Simulation summary

## Co₁₁Pr₃B₄ [P6/mmm]
DFT-r2SCAN results
average Bader charge of Pr: 1.40 e
average Bader charge of Co: -0.19 e
average Bader charge of B: -0.52 e

## K2CuCoCl6 [P-1]
r2SCAN+U results
average Bader charge of K: 0.88 e
average Bader charge of Cu: 1.01 e
average Bader charge of Co: 1.28 e
average Bader charge of Cl: -0.67 e

## Zr2Ni3Pt3 [Pmmm]
DFT-r2SCAN results
average Bader charge of Zr: 1.81 e
average Bader charge of Ni: -0.21 e
average Bader charge of Pt: -1.00 e

## CoY₂Si [P2₁/m]
DFT-r2SCAN results
average Bader charge of Y: 1.54 e
average Bader charge of Co: -1.34 e
average Bader charge of Si: -1.73 e